Calculations on Pm₂Pd₆B [P4/mmm] with DFT (r2SCAN) yield a cell volume of 152.0 Å³ and a number of atoms in the cell of 9.
Calculations on InGa₂N₃ [Cmc2₁] with hybrid DFT (HSE06) yield a cell volume (24 atoms) of 301.7 Å³.
Calculations on YBi [Pm3̄m] with MS2 yield a cell volume of 57.04 Å³, a number of formula units Z of 1 and a volume per atom of 28.52 Å³.
With PBE+D3(BJ), we obtain for SnGeSe2S2 [P2/m] a cell volume (6 atoms) of 135.4 Å³.
With SevenNet-0 (machine-learned potential), we obtain for WGe₂ [I4/mmm] a cell volume of 93.08 Å³ and a number of atoms in the cell of 6.
Calculations on YSc₂Se₃Cl₃ [Pmmn] with r2SCAN+rVV10 yield a cell volume (Z = 2) of 469.3 Å³ and a volume per atom of 26.07 Å³.
With DFT (r2SCAN), we obtain for MgBeSn₂As₄ [I4̄] a cell volume (Z = 2) of 397.1 Å³.
Calculations on Li₂Mg₂In [R3m] with DFT (PBEsol) yield a cell volume (hexagonal axes, 15 atoms) of 299.2 Å³.